Q: What does HSE06 hybrid DFT give for a defect pair of iron replacing gallium and sulfur replacing oxygen (Fe<sub>Ga</sub>–S<sub>O</sub>) in β-gallia (remark: Fe_Ga–S_O(+6) may not be converged; Fe_Ga–S_O(+5) may not be converged; the host may rearrange around Fe_Ga–S_O(+5); the host may rearrange around Fe_Ga–S_O(+6))?
A: The (6+/5+) transition level above the valence band is 0.46 eV and the (6+/5+) transition level below the conduction band is 3.72 eV.

Task: estimate the r²SCAN with HSE06 band edges result for N on O's site in RbDyO2 [R-3m] (remark: 4f levels left out).
Answer: (+/0) donor level above the valence band 1.41 eV and (+/0) donor level below the conduction band 3.67 eV

Q: What does r²SCAN+rVV10 with HSE06 band edges give for Se on P's site in zinc-blende InP [F-43m] (remark: further charges may be stable)?
A: The (+/0) donor level above the valence band is 1.41 eV and the (+/0) donor level below the conduction band is 0.01 eV.
In the lab, InP (F-43m) shows a defect level below the conduction band of 7 meV, or 0.007 eV (for Se, donor).

Task: estimate the r²SCAN with HSE06 band edges result for carbon replacing nitrogen (C<sub>N</sub>) in ordered Ga<sub>0.5</sub>Al<sub>0.5</sub>N [Pmc2<sub>1</sub>, No. 26] (crystallographic site 2a located at 0, 0.17, 0.39).
Answer: (0/-) acceptor level above the valence band 1.49 eV and (0/-) acceptor level below the conduction band 2.88 eV